First-principles data

ordered Cd₀.₇₅Zn₀.₂₅S (P4̄3m)
functional: a fit to the RPA's screening (on r2SCAN's bands)
screening parameter μ: 1.24 Å⁻¹

barium hafnium selenide BaHfSe₃ (Pnma)
functional: a fit to the RPA's screening (on r2SCAN's bands)
screening parameter μ: 1.24 Å⁻¹

diopside (calcium magnesium disilicate) (C2/c)
functional: a fit to the RPA's screening (on r2SCAN's bands)
screening parameter μ: 1.45 Å⁻¹